r²SCAN+rVV10 predicts that inverse spinel NFO [No. 74] has a local spin moment on Ni of 1.55 μ_B and a local spin moment on Fe of 3.81 μ_B. When NiFe2O4 (inverse spinel, Fd-3m) is measured, the ordered moment is 2.22 μB (for Ni, octahedral B site, neutron diffraction) and the ordered moment is 4.73 μB (for Fe, octahedral B site, neutron diffraction).

AM05 gives dwornikite (NiSO4·H2O) a local spin moment on Ni of 1.56 μ_B.